Simulation summary

PtAg2Au5 (Pbam) was studied in DFT-r2SCAN, where its shortest Ag–Au bond length equals 2.85 Å and its shortest Pt–Au bond length equals 2.85 Å.
Within DFT-HSE06, Hg$_3$Te$_2$Se (Imm2) is found to have a calculated E$_{gap}$ with SO coupling of 0.00 eV.
an Al$_2$PAs(110) slab (I$\bar{4}$2d) (9.8 Å thin film) was studied in DFT-HSE06, where its surface energy per unit area equals 0.90 J m⁻².
Within r2SCAN with HSE06 band edges, La at the Ba position in Na$_2$Ba$_2$UO$_2$S$_4$ (P$\bar{1}$) (remark: further charges may be stable) is found to have a no. of unpaired e⁻ (charge +1) of 0.00 and a no. of unpaired e⁻ (charge 0) of 1.
Within DFT-r2SCAN, Co$_3$Ru (P$\bar{6}$m2) (600 K) (remark: metallic, and in good metals electrons carry most of the heat; by PBEsol, their part is 46 W/(m K) at 300 K; the lattice part leaves out scattering by electrons, so may be too high) is found to have a κ$_L$ along a of 4.2 W/m·K, a lattice thermal conductivity κ$_l$ in the b direction of 4.2 W/m·K and a lattice thermal conductivity along the c axis of 3.1 W/m·K.
W$_3$MoTe$_6$Se$_2$ (P$\bar{6}$m2) was studied in r2SCAN+rVV10, where its V$_{zz}$ at the Mo nucleus equals -9.21 ×10²¹ V/m², its η$_Q$(Mo) equals 0.00, its abs(C$_Q$) for Mo equals 4.90 MHz, its highest-frequency Mo NQR line equals 1.47 MHz, its V$_{zz}$ at the Se nucleus equals -11.4 ×10²¹ V/m² and its η$_Q$(Se) equals 0.00.
Within DFT-HSE06, Y3AlO6 (Cmc21) is found to have a calculated minimum vertical gap between the valence and conduction bands of 6.24 eV, a crystallographic density D$_x$ of 4.98 g cm⁻³ and a decomposition energy ΔE$_d$ (compound minus competing phases) of 18 meV atom⁻¹.
MgZn$_4$Se$_5$ (I$\bar{4}$m2) (biaxial ε$_∥$ = -4.5%, (001) plane) was studied in DFT-r2SCAN, where its lowest zone-center optical phonon frequency (negative if imaginary) equals 44.64 cm⁻¹, its one-third of the trace of the high-frequency dielectric tensor equals 5.937, its long-wavelength index of refraction (isotropic average) equals 2.437 and its double refraction (n$_e$ − n$_o$) equals 0.040.